Simulation summary

## K4Ce3BiSe8 (R-3m)
r2SCAN+rVV10 results
E_hull: 1 meV/atom
cohesive energy Ec: 4.31 eV atom⁻¹
mass density: 4.77 g/cm³